Zr4Ti4CdAg3 (I4mm) | r2SCAN+SOC | unit-cell volume (24 atoms) 465.1 Å³ | volume per atom 19.38 Å³
sodium erbium iodide (Na₃ErI₆) (C2) | r2SCAN+rVV10 | conventional cell volume 741.8 Å³ | number of atoms in the cell 20
intermetallic Ir₃Au₅ (P4/mmm) | r2SCAN-L | conventional cell volume 133.2 Å³ | number of atoms in the cell 8
La2 Na2 O1 Sb2 (I4/mmm) | DFT (r2SCAN) | unit cell volume 419.4 Å³ | number of formula units Z 2
zinc-blende Sn₀.₅Ge₀.₅ | DFT (LDA) | volume of the conventional unit cell (8 atoms) 218.0 Å³
K₂HfF₆ (potassium hexafluorohafnate) (P6̄2m) | optB86b-vdW | unit cell volume 122.6 Å³ | number of atoms in the cell 9
Au3GaBi2 (I4/mmm) | r2SCAN+SOC | volume of the unit cell 285.1 Å³ | number of formula units Z 2
HfZr2NiPd3As4 (Pm) | DFT (r2SCAN) | volume of the conventional unit cell (11 atoms) 193.6 Å³
Hf2Pt2SSe7 (P3m1) | rev-vdW-DF2 | unit-cell volume (12 atoms) 272.5 Å³
C3 Ge1 Hf2 (P3m1) | r2SCAN-L | cell volume (12 atoms) 176.7 Å³
Br5 K2 Sb1 (C2) | r2SCAN+rVV10 | cell volume V (16 atoms) 644.2 Å³
NaCaFeF6 (P312) | r2SCAN+U | unit cell volume 118.0 Å³ | number of atoms in the cell 9 | volume per atom 13.11 Å³
ordered Hg₀.₄Zn₀.₆S₀.₆Te₀.₄ (R3m) | HISS | volume of the conventional unit cell (hexagonal axes) 757.3 Å³ | number of atoms in the cell 30 | volume per atom 25.24 Å³
Fe2 Ge1 N1 Na1 (Cmcm) | DFT (r2SCAN) | volume of the conventional unit cell (20 atoms) 277.6 Å³
Cl1 H1 Mn1 O1 (Pnma) | r2SCAN+U+rVV10 | cell volume 224.8 Å³ | number of atoms in the cell 16
CuPtCo2O4 (P2/c) | DFT-PBEsol | cell volume (Z = 2) 158.2 Å³